DFT results

ZrWB3 (Cmcm, orthorhombic) by r²SCAN => calculated density 9.97 g/cc, atomisation energy per atom 7.19 eV per atom, Fermi-level density of states 0.211 per eV per atom
ZrTaNb (P3m1, trigonal) by HSE => electronic DOS in a window of about ±0.2 eV centered on the Fermi energy 0.979 states/eV per atom, average electron speed at the Fermi level 3.954 10⁵ m/s
NaAg2F4 (I41/amd, tetragonal) by r²SCAN => average volume per atom 14.5 Å^3/atom
cubic GaN(110)/monoclinic MgWO4(010) interface by r2SCAN+rVV10 => work of separation 0.81 J/m^2, d_min (film–substrate) 2.02 angstrom, interface dipole (ID) 0.64 eV
Ta2VC (P63/mmc, hexagonal) by WC => average volume per atom 14.0 Å^3/atom
ZnMoO4 (C2/c) by r2SCAN+rVV10 => electron affinity EEA of the free-standing monolayer 4.62 eV, monolayer thickness excluding van der Waals radii 4.44 angstrom, center-to-center distance between adjacent layers in the bulk 6.16 angstrom, shortest interlayer contact distance d_min 2.75 angstrom
CsMoF5 (C2/c, monoclinic) by r2SCAN+U => energy above hull (E_hull) 0.0 meV/atom, calculated density 3.98 g/cc
Pb3P2Se6 (P-3) by GGA-PBEsol (remark: doubtful) => static k value 30.8